crystal  symmetry  functional  result  experiment
LaAtCl2  P21/m, no. 11  r2SCAN shifted to the HSE06 gap + spin-orbit coupling  static index of refraction (electronic only) 2.17; ion-clamped dielectric constant 4.69; optical constant n at 589 nm 2.27; long-wavelength birefringence 0.113; birefringence at a wavelength of 589 nm 0.148; Abbe value 14  -
SrCa2BiN  P4/mmm, no. 123  r2SCAN shifted to the HSE06 gap + spin-orbit coupling  static index of refraction (electronic only) 3.15; ion-clamped dielectric constant 9.92; optical constant n at 589 nm 3.34; long-wavelength birefringence 0.216; birefringence at a wavelength of 589 nm 0.114; lowest photon energy with direct absorption coefficient α_dir ≥ 1 μm⁻¹ 0.61 eV  -
TlCuPdCl6  C2, no. 5  r2SCAN+rVV10 shifted to the HSE06 gap  static index of refraction (electronic only) 2.32; ion-clamped dielectric constant 5.37; optical constant n at 589 nm 2.79; long-wavelength birefringence 0.182; birefringence at a wavelength of 589 nm 0.522; lowest photon energy with direct absorption coefficient α_dir ≥ 1 μm⁻¹ 1.58 eV  -
Co2In2O7  I41/amd, no. 141  r2SCAN+U shifted to the HSE06 gap  static index of refraction (electronic only) 2.79; ion-clamped dielectric constant 7.76; optical constant n at 589 nm 3.25; long-wavelength birefringence 0.064; birefringence at a wavelength of 589 nm 0.201; lowest photon energy with direct absorption coefficient α_dir ≥ 1 μm⁻¹ 2.16 eV  -
Li2NiMn2O6  Cmce, no. 64  r2SCAN+U shifted to the HSE06 gap  static index of refraction (electronic only) 2.21; ion-clamped dielectric constant 4.89; optical constant n at 589 nm 2.32; long-wavelength birefringence 0.266; birefringence at a wavelength of 589 nm 0.314; Abbe value 14  -
PdPtTeO6  P-31c, no. 163  r2SCAN shifted to the HSE06 gap  static index of refraction (electronic only) 2.48; ion-clamped dielectric constant 6.15; optical constant n at 589 nm 2.70; long-wavelength birefringence 0.120; birefringence at a wavelength of 589 nm 0.082; lowest photon energy with direct absorption coefficient α_dir ≥ 1 μm⁻¹ 2.68 eV  -
TaPCl10  P-1, no. 2  r2SCAN+rVV10 shifted to the HSE06 gap  static index of refraction (electronic only) 1.91; ion-clamped dielectric constant 3.65; optical constant n at 589 nm 1.97; long-wavelength birefringence 0.016; birefringence at a wavelength of 589 nm 0.020; Abbe value 20  -
Ba2GdMoO6  C2/m  r2SCAN+U shifted to the HSE06 gap  static index of refraction (electronic only) 2.21; ion-clamped dielectric constant 4.88; optical constant n at 589 nm 2.31; long-wavelength birefringence 0.056; birefringence at a wavelength of 589 nm 0.052; lowest photon energy with direct absorption coefficient α_dir ≥ 1 μm⁻¹ 2.57 eV  -
Li5NiOF5  P4/mmm  r2SCAN+U shifted to the HSE06 gap  static index of refraction (electronic only) 1.54; ion-clamped dielectric constant 2.37; optical constant n at 589 nm 1.56; long-wavelength birefringence 0.084; birefringence at a wavelength of 589 nm 0.096; Abbe value 48  -
SnO  Pmn21, no. 31  r2SCAN+rVV10 shifted to the HSE06 gap  static index of refraction (electronic only) 2.48; ion-clamped dielectric constant 6.15; optical constant n at 589 nm 2.73; long-wavelength birefringence 0.285; birefringence at a wavelength of 589 nm 0.438; lowest photon energy with direct absorption coefficient α_dir ≥ 1 μm⁻¹ 2.77 eV  SnO (P4/nmm): refractive index 2.78 (at 589 nm)
Y2FeAlO6  P21/c, no. 14  r2SCAN+U shifted to the HSE06 gap  static index of refraction (electronic only) 2.02; ion-clamped dielectric constant 4.09; optical constant n at 589 nm 2.07; long-wavelength birefringence 0.031; birefringence at a wavelength of 589 nm 0.035; Abbe value 29  -
Cu3ZnV4O14  P1, no. 1  r2SCAN shifted to the HSE06 gap  static index of refraction (electronic only) 2.05; ion-clamped dielectric constant 4.21; optical constant n at 589 nm 2.12; long-wavelength birefringence 0.210; birefringence at a wavelength of 589 nm 0.237; Abbe value 20  -
ordered Rb0.5K1.5AgSb  Pm, no. 6  r2SCAN+rVV10 shifted to the HSE06 gap  static index of refraction (electronic only) 2.63; ion-clamped dielectric constant 6.94; optical constant n at 589 nm 3.39; long-wavelength birefringence 0.478; birefringence at a wavelength of 589 nm 0.870; lowest photon energy with direct absorption coefficient α_dir ≥ 1 μm⁻¹ 2.18 eV  -
MnAl2Se3S  P1  r2SCAN shifted to the HSE06 gap  static index of refraction (electronic only) 2.26; ion-clamped dielectric constant 5.12; optical constant n at 589 nm 2.36; long-wavelength birefringence 0.022; birefringence at a wavelength of 589 nm 0.026; Abbe value 18  -
Rb2UI4Br2  C2/m, no. 12  r2SCAN+U shifted to the HSE06 gap  static index of refraction (electronic only) 1.89; ion-clamped dielectric constant 3.59; optical constant n at 589 nm 1.97; long-wavelength birefringence 0.063; birefringence at a wavelength of 589 nm 0.087; lowest photon energy with direct absorption coefficient α_dir ≥ 1 μm⁻¹ 2.73 eV  -
C16H14N4O4  P-1, no. 2  r2SCAN+rVV10 shifted to the HSE06 gap  static index of refraction (electronic only) 1.94; ion-clamped dielectric constant 3.78; optical constant n at 589 nm 2.37; long-wavelength birefringence 0.617; birefringence at a wavelength of 589 nm 0.901; lowest photon energy with direct absorption coefficient α_dir ≥ 1 μm⁻¹ 2.13 eV  -
Cs3LaU2O9  P-3m1, no. 164  r2SCAN shifted to the HSE06 gap + spin-orbit coupling  static index of refraction (electronic only) 2.05; ion-clamped dielectric constant 4.20; optical constant n at 589 nm 2.11; long-wavelength birefringence 0.003; birefringence at a wavelength of 589 nm 0.004; Abbe value 23  -
Mn2ScO4  Imma  r2SCAN+U shifted to the HSE06 gap  static index of refraction (electronic only) 2.13; ion-clamped dielectric constant 4.53; optical constant n at 589 nm 2.33; long-wavelength birefringence 0.176; birefringence at a wavelength of 589 nm 0.122; lowest photon energy with direct absorption coefficient α_dir ≥ 1 μm⁻¹ 2.36 eV  -
SrBi2S4  R-3m  r2SCAN shifted to the HSE06 gap + spin-orbit coupling  static index of refraction (electronic only) 3.12; ion-clamped dielectric constant 9.73; optical constant n at 589 nm 3.81; long-wavelength birefringence 0.321; birefringence at a wavelength of 589 nm 0.702; lowest photon energy with direct absorption coefficient α_dir ≥ 1 μm⁻¹ 1.22 eV  -
Zn5In2Te8  I-4m2  r2SCAN+rVV10 shifted to the HSE06 gap  static index of refraction (electronic only) 2.86; ion-clamped dielectric constant 8.20; optical constant n at 589 nm 3.23; long-wavelength birefringence 0.033; birefringence at a wavelength of 589 nm 0.067; lowest photon energy with direct absorption coefficient α_dir ≥ 1 μm⁻¹ 1.60 eV  -
ScSe2  P-1, no. 2  r2SCAN+rVV10 shifted to the HSE06 gap  static index of refraction (electronic only) 2.91; ion-clamped dielectric constant 8.47; optical constant n at 589 nm 3.52; long-wavelength birefringence 0.764; birefringence at a wavelength of 589 nm 1.491; lowest photon energy with direct absorption coefficient α_dir ≥ 1 μm⁻¹ 2.31 eV  -
Cl3F  Cmc21  r2SCAN+rVV10 shifted to the HSE06 gap  static index of refraction (electronic only) 1.88; ion-clamped dielectric constant 3.55; optical constant n at 589 nm 1.95; long-wavelength birefringence 0.566; birefringence at a wavelength of 589 nm 0.643; Abbe value 18  -
C19H15NO2  P-1, no. 2  r2SCAN+rVV10 shifted to the HSE06 gap  static index of refraction (electronic only) 1.86; ion-clamped dielectric constant 3.44; optical constant n at 589 nm 1.94; long-wavelength birefringence 0.247; birefringence at a wavelength of 589 nm 0.311; Abbe value 9.5  -
Cs3CaCd2F9  P-3m1, no. 164  r2SCAN shifted to the HSE06 gap  static index of refraction (electronic only) 1.54; ion-clamped dielectric constant 2.38; optical constant n at 589 nm 1.55; long-wavelength birefringence 0.000; birefringence at a wavelength of 589 nm 0.000; Abbe value 79  -
CdTeBr6  C2/m, no. 12  r2SCAN+rVV10 shifted to the HSE06 gap  static index of refraction (electronic only) 2.48; ion-clamped dielectric constant 6.16; optical constant n at 589 nm 2.81; long-wavelength birefringence 0.215; birefringence at a wavelength of 589 nm 0.390; Abbe value 4.5  -
EuAl2Cl8  P2/c, no. 13  r2SCAN+rVV10 shifted to the HSE06 gap  static index of refraction (electronic only) 1.64; ion-clamped dielectric constant 2.69; optical constant n at 589 nm 1.66; long-wavelength birefringence 0.020; birefringence at a wavelength of 589 nm 0.021; Abbe value 50  -
Ag2FeSbO6  P21/c, no. 14  r2SCAN+U shifted to the HSE06 gap  static index of refraction (electronic only) 2.79; ion-clamped dielectric constant 7.76; optical constant n at 589 nm 2.91; long-wavelength birefringence 0.816; birefringence at a wavelength of 589 nm 0.649; lowest photon energy with direct absorption coefficient α_dir ≥ 1 μm⁻¹ 1.67 eV  -
Ag2HgSCl2  Cmc21, no. 36  r2SCAN+rVV10 shifted to the HSE06 gap  static index of refraction (electronic only) 2.19; ion-clamped dielectric constant 4.79; optical constant n at 589 nm 2.28; long-wavelength birefringence 0.035; birefringence at a wavelength of 589 nm 0.043; lowest photon energy with direct absorption coefficient α_dir ≥ 1 μm⁻¹ 3.00 eV  -
Tl3LaY2Te6  C2/m, no. 12  r2SCAN+rVV10 shifted to the HSE06 gap  static index of refraction (electronic only) 2.93; ion-clamped dielectric constant 8.58; optical constant n at 589 nm 3.36; long-wavelength birefringence 0.054; birefringence at a wavelength of 589 nm 0.058; lowest photon energy with direct absorption coefficient α_dir ≥ 1 μm⁻¹ 2.42 eV  -
CdBeS2  I-42d, no. 122  r2SCAN shifted to the HSE06 gap  static index of refraction (electronic only) 2.30; ion-clamped dielectric constant 5.28; optical constant n at 589 nm 2.39; long-wavelength birefringence 0.076; birefringence at a wavelength of 589 nm 0.087; Abbe value 20  -
Pr6MoO12  R-3  r2SCAN shifted to the HSE06 gap  static index of refraction (electronic only) 2.11; ion-clamped dielectric constant 4.47; optical constant n at 589 nm 2.19; long-wavelength birefringence 0.045; birefringence at a wavelength of 589 nm 0.048; Abbe value 19  -
CdZnS2  P3m1  r2SCAN shifted to the HSE06 gap  static index of refraction (electronic only) 2.29; ion-clamped dielectric constant 5.23; optical constant n at 589 nm 2.42; long-wavelength birefringence 0.046; birefringence at a wavelength of 589 nm 0.049; lowest photon energy with direct absorption coefficient α_dir ≥ 1 μm⁻¹ 2.54 eV  -